Calculated properties

| Crystal | Space group | Case | Method | Result |
|---|---|---|---|---|
| BaSr3Bi2O | I4mm, no. 107 | T = 600 K | r²SCAN+rVV10 | phonon frequency below which 50% of the heat is carried for a grain size of 100 nm 46 cm^-1; phonon frequency below which 90% of the heat is carried for a grain size of 100 nm 133 cm^-1 |
| InSe | Pnnm, no. 58 | T = 300 K | r²SCAN+rVV10 | phonon frequency below which 50% of the heat is carried for a grain size of 100 nm 44 cm^-1; phonon frequency below which 90% of the heat is carried for a grain size of 100 nm 121 cm^-1 |
| CuCoSnS4 | Imma | at 300 K | r2SCAN meta-GGA | phonon frequency below which 50% of the heat is carried for a grain size of 100 nm 61 cm^-1; phonon frequency below which 90% of the heat is carried for a grain size of 100 nm 215 cm^-1 |
| Ba2N2F | C2/c, no. 15 | T = 300 K | r2SCAN meta-GGA | phonon frequency below which 50% of the heat is carried for a grain size of 100 nm 54 cm^-1 |
| Zn3MnTe4 | P-43m, no. 215 | T = 300 K | r²SCAN+rVV10 | phonon frequency below which 50% of the heat is carried for a grain size of 100 nm 47 cm^-1; phonon frequency below which 90% of the heat is carried for a grain size of 100 nm 94 cm^-1 |
| Ag2GaAlSe4 | I-4, no. 82 | T = 300 K | r²SCAN+rVV10 | phonon frequency below which 50% of the heat is carried for a grain size of 100 nm 39 cm^-1; phonon frequency below which 90% of the heat is carried for a grain size of 100 nm 135 cm^-1 |
| BiSnSbO6 | P-31c, no. 163 | T = 300 K | r2SCAN meta-GGA | phonon frequency below which 50% of the heat is carried for a grain size of 100 nm 81 cm^-1; phonon frequency below which 90% of the heat is carried for a grain size of 100 nm 339 cm^-1 |
| BaInIO6 | P312, no. 149 | T = 300 K | r2SCAN meta-GGA | phonon frequency below which 50% of the heat is carried for a grain size of 100 nm 60 cm^-1; phonon frequency below which 90% of the heat is carried for a grain size of 100 nm 216 cm^-1 |
| MgCoGe2O6 | P-1, no. 2 | T = 300 K | r²SCAN+U | phonon frequency below which 50% of the heat is carried for a grain size of 100 nm 95 cm^-1; phonon frequency below which 90% of the heat is carried for a grain size of 100 nm 238 cm^-1 |
| BaEu2PdO5 | P4/mbm, no. 127 | T = 300 K | r2SCAN meta-GGA | phonon frequency below which 50% of the heat is carried for a grain size of 100 nm 73 cm^-1; phonon frequency below which 90% of the heat is carried for a grain size of 100 nm 269 cm^-1 |
| MgGe2O5 | P-1, no. 2 | T = 600 K | r2SCAN meta-GGA | phonon frequency below which 50% of the heat is carried for a grain size of 100 nm 100 cm^-1; phonon frequency below which 90% of the heat is carried for a grain size of 100 nm 348 cm^-1 |
| TiBr2 | P-3m1, no. 164 | T = 300 K | r²SCAN+U+rVV10 | phonon frequency below which 50% of the heat is carried for a grain size of 100 nm 58 cm^-1; phonon frequency below which 90% of the heat is carried for a grain size of 100 nm 96 cm^-1 |
| Y2GeTe4 | C2/m, no. 12 | T = 300 K | r²SCAN+rVV10 | phonon frequency below which 50% of the heat is carried for a grain size of 100 nm 37 cm^-1; phonon frequency below which 90% of the heat is carried for a grain size of 100 nm 139 cm^-1 |
| Sr4NiO6 | R-3c, no. 167 | T = 600 K | r²SCAN+U | phonon frequency below which 50% of the heat is carried for a grain size of 100 nm 76 cm^-1; phonon frequency below which 90% of the heat is carried for a grain size of 100 nm 226 cm^-1 |
| Na5OsO6 | C2/m, no. 12 | T = 300 K | r2SCAN meta-GGA | phonon frequency below which 50% of the heat is carried for a grain size of 100 nm 89 cm^-1; phonon frequency below which 90% of the heat is carried for a grain size of 100 nm 523 cm^-1 |
| AuAlSe2 | P4_2/m, no. 84 | T = 600 K | r²SCAN+rVV10 | phonon frequency below which 50% of the heat is carried for a grain size of 100 nm 36 cm^-1; phonon frequency below which 90% of the heat is carried for a grain size of 100 nm 169 cm^-1 |